NaCaIrH6 (P4/nmm), -0.8% biaxial strain in the (001) plane by HSE06+BSE -> n at 589 nm including e–h interaction 2.132
ordered Hf0.25Zr0.75O2 (I-42m) by HSE06+BSE -> n at 589 nm including e–h interaction 2.298
YHfNO2 (I212121), at 20 GPa by HSE06+BSE -> n at 589 nm including e–h interaction 2.400
Rb2Ag2HfS4 (C222) by HSE06+BSE -> n at 589 nm including e–h interaction 2.362